Computed values

DFT-r2SCAN predicts that hexagonal InYEu (10-12) (P6_3/mmc, No. 194) has an Ead (intact N2, r2SCAN) of -2.80 eV.